Simulation summary

formula; space group; system; method; remark; result
α-tungsten diphosphide; -; neutral C interstitial (Cᵢ), 36 atoms per supercell; BEEF-vdW; -; density of electronic states g(E) within roughly 0.4 eV on either side of the Fermi level 0.304 states/eV per atom
tetragonal Pd₉Y₂La; P4/mmm; neutral Pd self-interstitial (Pdᵢ), 24 atoms per supercell; HSE; -; density of electronic states g(E) within roughly 0.4 eV on either side of the Fermi level 0.218 states/eV per atom
cubic Bi₄Ba₃O₁₂; Im3̄; neutral O self-interstitial (Oᵢ), 38 atoms per supercell; SG4; -; density of electronic states g(E) within roughly 0.4 eV on either side of the Fermi level 0.096 states/eV per atom
NbMo; Pm-3m; Hf substituting for Nb, 12.5% Hf; vdW-DF-C09; -; density of electronic states g(E) within roughly 0.4 eV on either side of the Fermi level 0.807 states/eV per atom
tetragonal Al₂Pd₉Nb; P4/mmm; neutral Nb vacancy (V_Nb), 48 atoms per supercell; r²SCAN; doubtful: the cells may differ in a second way, such as a distortion that only some of them made, so their differences needn't come from the stated change; density of electronic states g(E) within roughly 0.4 eV on either side of the Fermi level 0.523 states/eV per atom
trigonal AlYSi; P31m; -; DFT-LDA; -; density of electronic states g(E) within roughly 0.4 eV on either side of the Fermi level 0.422 states/eV per atom
orthorhombic Co₄Ca₂B₄ON; Cmmm; -; r²SCAN; -; "density of electronic states g(E) within roughly 0.4 eV on either side of the Fermi level 0.507 states/eV per atom; G_VRH 99.01 GPa; Young's modulus (Voigt–Reuss–Hill average) 254.2 GPa; maximum zone-centre vibrational frequency of the computational cell 1157 cm^-1; enthalpy of mixing ΔH_mix from the I4/mmm end members CaCo₂B₂N and CaCo₂B₂O -0.722 meV per atom; Poisson's ratio (Hill) 0.284"
rhombohedral RuLa₂Si; R3m; neutral Ru self-interstitial (Ruᵢ), 28 atoms per supercell; r2SCAN+SOC; doubtful: the average over energy may be far from the value at the Fermi level itself, and can even change the other way; density of electronic states g(E) within roughly 0.4 eV on either side of the Fermi level 0.914 states/eV per atom
orthorhombic WTaZr₂Si₂; Pmn2₁; -; GGA-PBEsol; -; density of electronic states g(E) within roughly 0.4 eV on either side of the Fermi level 0.309 states/eV per atom
Mn4Rh4CuIr3Si4; P-43m; -; HISS; -; "density of electronic states g(E) within roughly 0.4 eV on either side of the Fermi level 0.209 states/eV per atom; degree of spin polarisation around E_F 36.81 %; largest local spin magnetic moment μ_spin 4.125 μ_B"
orthorhombic Sn₃Co₆MnZr₂; Immm; -; HSE; -; "density of electronic states g(E) within roughly 0.4 eV on either side of the Fermi level 0.441 states/eV per atom; degree of spin polarisation around E_F -43.14 %; largest local spin magnetic moment μ_spin 4.082 μ_B"
monoclinic CoNb₂Si₂; C2/m; Fe incorporated on the Co sublattice (Fe_Co), sublattice concentration 1/6; GGA-PBEsol; -; density of electronic states g(E) within roughly 0.4 eV on either side of the Fermi level 0.574 states/eV per atom
orthorhombic Rh₄ScLa₂Ge₃; C222; As incorporated on the Ge sublattice (As_Ge) (5-fold site), sublattice concentration 1/9; HSE; -; density of electronic states g(E) within roughly 0.4 eV on either side of the Fermi level 0.435 states/eV per atom
orthorhombic SnNbSi₆C₄Ge₄; Amm2; -; optB86b-vdW; -; density of electronic states g(E) within roughly 0.4 eV on either side of the Fermi level 0.363 states/eV per atom
BaNb4O6; P4/mmm; Ag substituting for Nb (5-fold site), 1 in 16; HSE; -; density of electronic states g(E) within roughly 0.4 eV on either side of the Fermi level 0.147 states/eV per atom
Zr2ScFe2Cu; I4mm; -; GGA-PBEsol; -; density of electronic states g(E) within roughly 0.4 eV on either side of the Fermi level 0.740 states/eV per atom